{"compound": "Tl2AgVS4", "space_group": "C2/c", "method": "DFT-HSE06", "calculated E_g (direct) [eV]": 2.09}
{"compound": "In3Hf4Ta3O20", "space_group": "P-1", "method": "r²SCANh", "calculated band gap [eV]": 5.23}
{"compound": "GeTe", "space_group": "Pmn21", "method": "DFT-r2SCAN", "calculated Kane energy at the minimum direct band gap [eV]": 6.10, "calculated blueshift of the optical absorption onset from the electronic band gap [eV]": 0.19}
{"compound": "CsGaF3", "space_group": "P-3m1", "method": "DFT-r2SCAN", "density ρ [g/cm³]": 3.66, "cohesive energy (E_coh) [eV atom⁻¹]": 4.01}
{"compound": "Ba3CdF8", "space_group": "Pm-3m", "method": "PET-OMAD-S (machine-learned potential)", "B_0 [GPa]": 71}
{"compound": "Cs2HgSnTe4", "space_group": "I-42m", "method": "r²SCAN+rVV10", "density ρ [g/cm³]": 5.86, "ΔE vs. competing phases [meV per atom]": -23, "cohesive energy (E_coh) [eV atom⁻¹]": 2.70}
{"compound": "BiCrS3", "space_group": "Pnma", "method": "DFT-r2SCAN", "remark": "the magnetic order is undecided", "maximum local moment m_max [μ_B]": 2.77, "volume magnetization μ_0M [T]": 0.33, "min(E_non-FM) − E_FM [meV per magnetic atom]": 0.0}
{"compound": "Na2CdSiO4", "space_group": "C2221", "system": "substitutional Ge on the Si site (Ge_Si), 1 in 4", "method": "DFT-r2SCAN", "ΔE_sub [eV]": 3.65}